Calculations on RbLuSe2 (R-3m) (at T = 600 K) with r2SCAN+rVV10 yield a cubic anharmonicity of the forces at classical thermal amplitudes as a percentage of the harmonic term of 29, a percentage of the inverse lifetime of heat-carrying phonons due to four-phonon collisions of 14 and a coherence contribution to lattice thermal conductivity in percent of 6.
Calculations on In3Se4 (R-3m) with r2SCAN, intrinsic part, bands filled at 300 K yield a SHC for spin along the spin-current direction (r2SCAN) of 3 ħ/e S/cm and a spin Hall conductivity σSH from the r2SCAN meta-GGA of 4 ħ/e S/cm.
With r2SCAN+rVV10, we obtain for a film of tetragonal zinc tin phosphide (100) on tetragonal InGaAs2(001) [zincblende (100)] (remark: not checked against measurements) a valence band offset Ev(ZnSnP2) − Ev(InGaAs2) of -0.20 eV and a conduction band offset Ec(ZnSnP2) − Ec(InGaAs2) of 0.85 eV.
Calculations on Mg2InPN4 (Pmn21) with DFT-r2SCAN yield a P–N nearest-neighbor distance of 1.65 Å, a Mg–N nearest-neighbor distance of 2.04 Å and an In–N nearest-neighbor distance of 2.13 Å.
Calculations on Sc4IrGa3 (Pmm2) with DFT-r2SCAN yield a shear modulus of 42.5 GPa, a Young's modulus (Y) of 110 GPa, a Poisson's ratio of 0.30, a theoretical density of 6.33 g/cm3, a bulk modulus −V(∂P/∂V) of 86.9 GPa and a universal elastic anisotropy index of 2.7.
Calculations on Ir6Rh6TiAl3 (Fmm2) with DFT-HSE06 yield a cell volume per atom of 13.8 Å3/atom.
Calculations on K3RbPbP2 (R3m) with PET-MAD-S 1.6 (machine-learned potential) yield a cell volume per atom of 39.0 Å3/atom.
Calculations on R-3m RbDyO2(0001) on P63/mmc AgCoO2(0001) with r2SCAN+rVV10 with HSE06 band edges (remark: 4f levels left out) yield a valence band offset Ev(RbDyO2) − Ev(AgCoO2) of -1.63 eV and a conduction band offset Ec(RbDyO2) − Ec(AgCoO2) of 0.61 eV.
With r2SCAN+U, we obtain for SnV5(PO4)6 (P1) a normalized volume derivative of the magnetic moment, (V/M)(dM/dV) of 0.22 and a bulk modulus −V(∂P/∂V) of 150 GPa.
With r2SCAN+U, we obtain for Rb2UIBr5 (Cm) a formation energy of -1.78 eV atom⁻¹.
Calculations on a film of cubic Co2MnSn(100) on cubic aluminum arsenide (100), lattice match 2 with r2SCAN+rVV10 with HSE06 band edges (remark: this method failed a lab check: a barrier's change between two metals on one substrate) yield an electron Schottky barrier of 0.0594 eV and a hole Schottky barrier of 1.92 eV.
Calculations on AgPtTeO6 (C2/c) with DFT-r2SCAN yield an electron effective mass along a direction 27° from [101] of 0.78 m_e, an effective mass of electrons along the crystallographic b axis of 1.7 m_e and an electron effective mass along a direction 5° from [10−1] of 7.5 m_e.